{"compound": "C9H14Cl4", "space_group": "P-1", "method": "r2SCAN+rVV10", "distance to the next valence band [eV]": 0.01}
{"compound": "Ni3Pt4Al", "space_group": "I4/mmm", "method": "DFT (PBEsol)", "phonon-limited resistivity at 300 K [μΩ cm]": 17}